{"formula": "Pb2ZnSnS4", "sg": "R-3m", "xc": "HSE06 hybrid DFT", "volume of the unit cell (hexagonal axes, Z = 3) [Å³]": 559.0, "volume per atom [Å³]": 23.29}